Computed values

NaPH2S4 (P21) / r2SCAN+rVV10 / G 5.4 GPa / Young's modulus (Y) 14.4 GPa
ScLiSi2O6 (C2/c) / r²SCAN / G 66 GPa / Young's modulus (Y) 166 GPa